First-principles data

Formula	Space group	Theory	Result
La3NiZn	C2/m	r²SCAN	EFG V$_{zz}$ (Ni) 3.57 ×10²¹ V/m²; η$_Q$(Ni) 0.73; size of the Ni NMR quadrupolar coupling C$_Q$ 14.0 MHz; frequency of the uppermost Ni NQR line 7.59 MHz; EFG V$_{zz}$ (Zn) -1.20 ×10²¹ V/m²; η$_Q$(Zn) 0.39
Fr2RbBiCl6	P21/c	r2SCAN+rVV10	EFG V$_{zz}$ (Bi) 1.39 ×10²¹ V/m²; η$_Q$(Bi) 1; size of the Bi NMR quadrupolar coupling C$_Q$ 14.2 MHz; frequency of the uppermost Bi NQR line 2.16 MHz
MnPtTiO$_6$	P-31c	r2SCAN+U	EFG V$_{zz}$ (Mn) -0.37 ×10²¹ V/m²; η$_Q$(Mn) 0.00; size of the Mn NMR quadrupolar coupling C$_Q$ 2.92 MHz; frequency of the uppermost Mn NQR line 0.877 MHz; EFG V$_{zz}$ (Ti) -1.05 ×10²¹ V/m²; η$_Q$(Ti) 0.00
Rb$_2$TiCl$_4$F$_2$	C2/m	r2SCAN+rVV10	EFG V$_{zz}$ (Rb) -0.56 ×10²¹ V/m²; η$_Q$(Rb) 0.12; size of the Rb NMR quadrupolar coupling C$_Q$ 1.79 MHz; frequency of the uppermost Rb NQR line 0.899 MHz; EFG V$_{zz}$ (Ti) -8.96 ×10²¹ V/m²; η$_Q$(Ti) 0.08
Y$_2$ZnSe	R-3m	r²SCAN	EFG V$_{zz}$ (Se) 0.41 ×10²¹ V/m²; η$_Q$(Se) 0.00
TaRhAl$_2$	P4/mmm	r²SCAN	EFG V$_{zz}$ (Al) -1.16 ×10²¹ V/m²; η$_Q$(Al) 0.00; size of the Al NMR quadrupolar coupling C$_Q$ 4.11 MHz; frequency of the uppermost Al NQR line 1.23 MHz
C$_{10}$H$_{16}$BrCuN$_4$S$_2$	C2/c	r2SCAN+rVV10	EFG V$_{zz}$ (Cu) 7.92 ×10²¹ V/m²; η$_Q$(Cu) 0.53; size of the Cu NMR quadrupolar coupling C$_Q$ 42.1 MHz; frequency of the uppermost Cu NQR line 22.0 MHz; EFG V$_{zz}$ (S) 22.0 ×10²¹ V/m²; η$_Q$(S) 0.52
SrMg$_5$Ga$_2$	Immm	r²SCAN	EFG V$_{zz}$ (Sr) 4.76 ×10²¹ V/m²; η$_Q$(Sr) 0.22; size of the Sr NMR quadrupolar coupling C$_Q$ 35.1 MHz; frequency of the uppermost Sr NQR line 5.83 MHz; EFG V$_{zz}$ (Ga) 1.54 ×10²¹ V/m²; η$_Q$(Ga) 0.13
BaZn$_3$In$_2$O$_7$	P6$_3$mc	r²SCAN	EFG V$_{zz}$ (Ba) -2.68 ×10²¹ V/m²; η$_Q$(Ba) 0.00; size of the Ba NMR quadrupolar coupling C$_Q$ 15.3 MHz; frequency of the uppermost Ba NQR line 7.64 MHz; EFG V$_{zz}$ (Zn) -4.17 ×10²¹ V/m²; η$_Q$(Zn) 0.94
EuScSi$_2$O$_7$	C2	r²SCAN	EFG V$_{zz}$ (Sc) -2.77 ×10²¹ V/m²; η$_Q$(Sc) 0.83; size of the Sc NMR quadrupolar coupling C$_Q$ 14.7 MHz; frequency of the uppermost Sc NQR line 2.93 MHz; EFG V$_{zz}$ (Si) 2.25 ×10²¹ V/m²; η$_Q$(Si) 0.48
ordered BaMgGe$_{0.5}$Si$_{0.5}$	P-6m2	r²SCAN	EFG V$_{zz}$ (Ba) -2.83 ×10²¹ V/m²; η$_Q$(Ba) 0.00; size of the Ba NMR quadrupolar coupling C$_Q$ 16.1 MHz; frequency of the uppermost Ba NQR line 8.06 MHz; EFG V$_{zz}$ (Ge) 0.62 ×10²¹ V/m²; η$_Q$(Ge) 0.00
SrIr$_3$Zn$_2$	P6/mmm	r²SCAN	EFG V$_{zz}$ (Sr) -0.78 ×10²¹ V/m²; η$_Q$(Sr) 0.00; size of the Sr NMR quadrupolar coupling C$_Q$ 5.72 MHz; frequency of the uppermost Sr NQR line 0.953 MHz; EFG V$_{zz}$ (Zn) -9.61 ×10²¹ V/m²; η$_Q$(Zn) 0.00
Rb$_2$PdIBr$_3$	Amm2	r2SCAN+rVV10	EFG V$_{zz}$ (Rb) 1.44 ×10²¹ V/m²; η$_Q$(Rb) 0.79; size of the Rb NMR quadrupolar coupling C$_Q$ 4.65 MHz; frequency of the uppermost Rb NQR line 2.55 MHz; EFG V$_{zz}$ (I) 60.7 ×10²¹ V/m²; η$_Q$(I) 0.09
Na$_2$BaThF$_8$	C2	r²SCAN	EFG V$_{zz}$ (Ba) 7.90 ×10²¹ V/m²; η$_Q$(Ba) 0.48; size of the Ba NMR quadrupolar coupling C$_Q$ 45.1 MHz; frequency of the uppermost Ba NQR line 23.4 MHz; EFG V$_{zz}$ (Th) 25.4 ×10²¹ V/m²; η$_Q$(Th) 0.16
Rb$_3$HgMn$_2$Cl$_9$	P-3m1	r2SCAN+U+rVV10	EFG V$_{zz}$ (Mn) 0.102 ×10²¹ V/m²; η$_Q$(Mn) 0.00; size of the Mn NMR quadrupolar coupling C$_Q$ 0.818 MHz; frequency of the uppermost Mn NQR line 0.245 MHz
Sr$_2$YHfO$_6$	P2$_1$/c	r²SCAN	EFG V$_{zz}$ (Hf) 4.06 ×10²¹ V/m²; η$_Q$(Hf) 0.27; size of the Hf NMR quadrupolar coupling C$_Q$ 331 MHz; frequency of the uppermost Hf NQR line 70.3 MHz